DFT results

| Crystal | Space group | System | Theory | Remark | Result |
|---|---|---|---|---|---|
| zincblende beryllium selenide | F-43m | fluorine at the selenium position | DD-RSH-CAM | - | charge-state transition level (1+/0) referenced to the VBM 3.18 eV; donor ionization energy (1+/0) 0.78 eV; acceptor ionization energy (0/1-) 3.38 eV; charge-state transition level (0/1-) under the CBM 0.58 eV |
| SrHg2O2Cl2 | P21/c | Cl vacancy, site 4e at 0.46 0.6 0.11 | DD-RSH-CAM | further charges may be stable | charge-state transition level (1+/1-) referenced to the VBM 3.83 eV; charge-state transition level (1+/1-) under the CBM 0.45 eV |
| tetragonal ZnBeGe2As4 | I-42m | carbon at the arsenic position | HSE06 | - | acceptor ionization energy (0/1-) 0.02 eV; charge-state transition level (0/1-) under the CBM 0.44 eV |
| zinc-blende GaP | F-43m | Zn on Ga's site next to Zn on Ga's site | r2SCAN | - | charge-state transition level (1-/2-) referenced to the VBM 0.31 eV |
| Ba3Sb2S7 | C2/c | F on S's site, site 8f at 0.25 0.1 0.63 | HSE06 | - | charge-state transition level (1+/1-) referenced to the VBM 1.37 eV; charge-state transition level (1+/1-) under the CBM 1.41 eV |
| orthorhombic yttrium gallium sulfide (Y3GaS6) | Cmc21 | antisite gallium on the sulfur sublattice, site 4a at 0 0.46 0.77 | HSE06 | further charges may be stable | acceptor ionization energy (0/1-) 2.29 eV; charge-state transition level (0/1-) under the CBM 0.80 eV; charge-state transition level (1-/2-) referenced to the VBM 2.75 eV; charge-state transition level (1-/2-) under the CBM 0.34 eV |
| Zn2Si2SbAs3 | C2 | Al on Zn's site | HSE06 | - | charge-state transition level (1+/0) referenced to the VBM 1.37 eV; donor ionization energy (1+/0) 0.01 eV |
| monoclinic Zn2GeSiN4 | P21 | silicon vacancy | HSE06 | further charges may be stable | charge-state transition level (3-/4-) referenced to the VBM 3.52 eV |